Computed values

1. monoclinic titanium(IV) sulfate (space group C2/m): r²SCAN+rVV10 electron effective mass at 5° from the c axis 5.3 m₀, electron effective mass m* along a direction tilted 5° from the reciprocal axis a* 25 m₀, electron effective mass me* along the b direction 31 m₀
2. Sr3Nb2O8 (space group R-3m): DFT (r2SCAN) me* (∥ ab) 0.42 m₀, electron effective mass along c 0.57 m₀